Sr3SeTe2 in P-3m1, neutral selenium self-interstitial (Se_{i}), 24-atom simulation cell by DFT-HSE06 → calculated largest energy gap near the Fermi level 2.553 eV, calculated energy gap between occupied and unoccupied states 2.553 eV
hexagonal GaTe, fluorine at the tellurium position (FTe), growth conditions giving the lowest defect formation energy by r²SCAN+rVV10 with HSE06 band edges → E_form at the VBM (q = +1) 1.77 eV, E_form at the VBM (q = 0) 1.86 eV, E_form at the VBM (q = -1) 2.03 eV
Cu2ZnSiSe3S in Cm, (001) surface, ending in half a plane of Cu over 2 Se, from the bulk band edges by DFT-r2SCAN → E_vac − E_CBM 3.57 eV
Cs2S in P63/mmc by r²SCAN+rVV10 → bulk elastic modulus 21 GPa [lab value: Cs2S (Pnma): bulk modulus 6.7 GPa]
Cu2GeO3 in Cc, n-type conduction by r²SCAN with spin–orbit coupling (remark: The undoped crystal's own electrons and holes change the coefficient by 10 μV/K or more up to 10¹⁸ per cm³ at 300 K, up to 10¹⁹ at 600 K and up to 10²⁰ at 900 K, and the second set's often at heavier doping and lower temperature too. Those values hang on the gap, and on giving electrons and holes the same relaxation time. r2SCAN usually makes a gap too narrow. HSE06 gives these bands a gap of 1.53 eV) → thermopower S with 1e+18 carriers/cm³ at 600 K -246 uV/K, thermopower S with 1e+19 carriers/cm³ at 600 K -260 uV/K, thermopower S with 1e+20 carriers/cm³ at 600 K -159 uV/K, thermopower S with 1e+21 carriers/cm³ at 600 K -43 uV/K
VNb3B7 in Cmcm by DFT-r2SCAN → CIE L* 81, a* coordinate in CIELAB color space -1, CIELAB b* 5, C* 5
Sn2Fe3YCa2O12 in P1 by r²SCAN+U → energy above the convex hull 0.0 meV per atom, ρ_calc 5.03 g cm⁻³, formation energy with SOC -2.437 eV per atom
Zn2Ni9Hf in P4/mmm by DFT-r2SCAN → formation energy from the elements -0.23 eV per atom
ZnMo2 in P-3m1 by DFT (LDA) (remark: without LO-TO splitting) → top zone-centre optical mode 232 cm^-1
V4AmCe3O16 in P-4m2 by DFT-HSE06 → calculated bandgap 1.81 eV
YAg/CdTe(001) metal-semiconductor junction by r²SCAN with HSE06 band edges (remark: this method failed its lab check) → n-SBH 0.03 eV, p-SBH 1.21 eV
P63/mmc PtSn(10-10)/P43212 SiO2(001) contact by r²SCAN+rVV10 with HSE06 band edges (remark: this method failed a lab check: a barrier's change between two metals on one substrate) → n-SBH 3.49 eV, p-SBH 4.10 eV
Tl2AsPF8 in C2 by DFT-r2SCAN → average high-frequency dielectric constant 2.584, static refractive index n(0) averaged over directions 1.607
OsCa2O6 in P42/mnm by DFT-r2SCAN → average Bader charge of Ca 1.63 e, average Bader charge of Os 3.03 e, average Bader charge of O -1.05 e
PaI2Br2 in Pbam by r²SCAN+rVV10 → first-neighbor distance r(Pa–Br) 2.70 angstrom, first-neighbor distance r(Pa–I) 3.09 angstrom
InCu2Er2 in P4/mbm by DFT-r2SCAN → formation energy from the elements -0.46 eV per atom